Crystal  Space group  Theory  Result
hexagonal Ba<sub>3</sub>HfSnS<sub>7</sub>  #173  r²SCANh  volume of the conventional unit cell 713.3 Å³; number of atoms in the cell 24
trigonal Ag<sub>2</sub>Pd<sub>7</sub>Sn<sub>3</sub>  #156  PBEsol  volume of the conventional unit cell (Z = 1) 194.4 Å³; volume per atom 16.20 Å³